First-principles data

Ta2TiC3 in P-3m1, No. 164; PET-OMat-S (machine-learned potential); conventional cell volume (6 atoms) 65.49 Å³
PtCo4Ni in P3m1, No. 156; DFT (PBEsol); conventional cell volume 68.62 Å³; number of atoms in the cell 6
MgCdTe2 in P-4m2, No. 115; r2SCAN+rVV10; conventional cell volume (4 atoms) 125.5 Å³
CdZn3O4 in Pm; DFT (PBEsol); conventional cell volume 102.8 Å³; number of atoms in the cell 8